Simulation summary

## rhombohedral IrS6Ti3 in R-3
r²SCAN results
conventional cell volume (hexagonal axes, Z = 3): 513.9 Å³
volume per atom: 17.13 Å³

## zinc-blende HfC in F-43m
LDA results
unit cell volume: 122.2 Å³
number of atoms in the cell: 8

## Zn3Sn3P4 in I-4m2
r²SCAN+rVV10 results
unit cell volume (20 atoms): 466.2 Å³

## tetragonal In3Ta2 in P4/m
MACE-MPA-0 (machine-learned potential) results
cell volume: 200.6 Å³
number of atoms in the cell: 10
volume per atom: 20.06 Å³

## tetragonal Al2AsP in P4/mmm
vdW-DF3-opt2 results
volume of the conventional unit cell: 69.60 Å³
number of atoms in the cell: 4

## orthorhombic Ag5Hg2Mg in Pbam
r²SCAN+rVV10 results
conventional cell volume (Z = 2): 288.2 Å³
volume per atom: 18.01 Å³

## Ca6IrPt2 in P-62m
r²SCAN results
unit cell volume: 226.9 Å³
number of atoms in the cell: 9
volume per atom: 25.21 Å³

## LaYSc2O6 in P4/mmm
GGA-PBE results
cell volume: 132.0 Å³
number of formula units Z: 1

## Ti2MnRh2AuGa2 in P-4m2
PET-OMat-S (machine-learned potential) results
cell volume: 116.1 Å³
number of atoms in the cell: 8

## orthorhombic iridium monoboride in Cmcm
r²SCAN results
conventional cell volume (8 atoms): 82.64 Å³

## rhombohedral Fe9LuY2 in R-3m
r²SCAN results
unit-cell volume (hexagonal axes): 559.1 Å³
number of atoms in the cell: 36

## cubic perovskite NbO3Sr in Pm-3m
SevenNet-l3i5 (machine-learned potential) results
cell volume: 68.45 Å³
number of atoms in the cell: 5

## cubic CTi3Zn in Pm-3m
r²SCAN results
cell volume V: 71.40 Å³
number of formula units Z: 1
volume per atom: 14.28 Å³

## cubic ytterbium hexaboride in Pm-3m
rev-vdW-DF2 results
conventional cell volume (7 atoms): 69.37 Å³

## orthorhombic AsGa2Sb in Pmm2
GGA-PBEsol results
cell volume: 82.83 Å³
number of atoms in the cell: 4

## tetragonal Ga2O4ScSe2Y in I4mm
SevenNet-0 (machine-learned potential) results
unit-cell volume (Z = 2): 332.2 Å³
volume per atom: 16.61 Å³

## monoclinic Br6Cs2Nb in C2/m
r²SCAN results
unit cell volume: 638.6 Å³
number of formula units Z: 2
volume per atom: 35.48 Å³

## monoclinic C2H2N6O4 in P21/c
LDA results
unit cell volume (Z = 4): 552.5 Å³
volume per atom: 9.866 Å³

## orthorhombic S6Se2VW3 in Imm2
rev-vdW-DF2 results
unit cell volume: 445.2 Å³
number of formula units Z: 2

## rhombohedral Cd4Hg3S2Se5 in R3m
GGA-PBEsol results
volume of the unit cell (hexagonal axes): 920.9 Å³
number of formula units Z: 3

## tetragonal FeHf3Ni12 in P4/mmm
r²SCAN results
unit cell volume (Z = 1): 194.7 Å³

## trigonal PtSeTe in P3m1
GGA-PBEsol results
unit cell volume (3 atoms): 65.50 Å³
volume per atom: 21.83 Å³

## tetragonal Cr2TaV5 in I4/mmm
r²SCAN results
unit-cell volume: 214.0 Å³
number of formula units Z: 2

## hexagonal Ga2LaNi4Y in P-6m2
r²SCAN+rVV10 results
conventional cell volume (Z = 1): 136.4 Å³

## orthorhombic GeO8Ti2Zr in Cmm2
r²SCAN+rVV10 results
unit cell volume (24 atoms): 256.2 Å³

## cubic Hg4In3Mg11 in Fm-3m
r²SCAN results
volume of the conventional unit cell: 3367 Å³
number of formula units Z: 8

## CaF2-type nickel disilicide
r²SCAN results
volume of the unit cell: 156.1 Å³
number of formula units Z: 4

## tetragonal AlF2H4Lu in I4/mmm
SevenNet-l3i5 (machine-learned potential) results
unit-cell volume (16 atoms): 225.3 Å³

## triclinic AlGaLi2Se2Te2 in P1
GGA-PBEsol results
volume of the conventional unit cell: 417.7 Å³
number of atoms in the cell: 16
volume per atom: 26.11 Å³

## trigonal CdHg2Se3 in P3m1
SevenNet-0+D3(BJ) (machine-learned potential) results
cell volume V: 175.9 Å³
number of atoms in the cell: 6

## wollastonite-type calcium metagermanate
r²SCAN results
unit cell volume (30 atoms): 434.1 Å³
volume per atom: 14.47 Å³

## CsK2RbI2Br2 in I-4m2
PBEsol+D3(BJ) results
unit-cell volume (16 atoms): 667.4 Å³